HISS predicts that tetragonal Mn-Fe-Tl compound MnFe5Tl4 (P4/mmm, tetragonal) (remark: doubtful: it relaxed to a cell whose proportions differ from the given one's by over 8%; another spin order may be lower) has a net magnetic moment per formula unit of 19.81 μB.
r2SCAN predicts that tetragonal rubidium mercury fluoride RbHgF3 (P4/mmm, tetragonal) has a net magnetic moment of 0.00 μB per formula unit.
r2SCAN predicts that cubic Cs-Bi compound Cs3Bi (Fm-3m, cubic) has a total magnetic moment of 0.00 μB/formula unit.
r²SCAN+rVV10 gives orthorhombic manganese tantalum sulfide Mn2Ta3S6 (C2221, orthorhombic) (remark: the magnetic order is undecided) a total spin moment of 0.00 μB/formula unit.
r2SCAN gives Cr2AlC MAX phase (P63/mmc, hexagonal) a net magnetic moment per formula unit of 0.00 μB.
r2SCAN predicts that CaAu2Al (Pnma) has a total magnetic moment of 0.00 μB/formula unit.
r2SCAN gives monoclinic calcium tungsten oxide CaWO4 (P2/c, monoclinic) a magnetic moment per formula unit of 0.00 μB.
rev-vdW-DF2+SOC predicts that Re3S3Se2Te (P3m1) has a total magnetic moment per formula unit of 0.27 μB.
r2SCAN gives elpasolite Cs2NaUCl6 a total spin moment per formula unit of 3.0 μB.
r2SCAN predicts that cubic strontium iridium oxide Sr4Ir6O19 (I23, cubic) has a net moment of 0.00 μB/formula unit.
r2SCAN gives stannite-type Cu2FeSnSe4 a magnetic moment of 0.00 μB per formula unit.
PBEsol gives trigonal Mn-Fe-Pt compound MnFePt (P3m1, trigonal) (remark: not the ground state) a net magnetic moment per formula unit of 6.35 μB.
r²SCAN+rVV10 predicts that monoclinic HNO3 (Cm, monoclinic) has a magnetic moment of 0.00 μB/formula unit.
r2SCAN predicts that tetragonal MgSn3Sb3As (P4mm, tetragonal) has a magnetic moment of 0.00 μB/formula unit.
TASK predicts that orthorhombic SnGeMo2O8 (Imm2, orthorhombic) (remark: not the ground state) has a total spin moment of 4.00 μB/formula unit.
r2SCAN gives orthorhombic CsWO3F (Pmn21, orthorhombic) a total magnetic moment of 0.00 μB per formula unit.